Formula, Space group, Theory, Result
rhombohedral In3GaAs3Bi, R3m, r2SCAN meta-GGA, "conventional cell volume (hexagonal axes, 24 atoms) 703.9 Å³"
Li8Sr3Ca3CuP3N12, P21, HSE06 hybrid DFT, unit cell volume (Z = 2) 736.2 Å³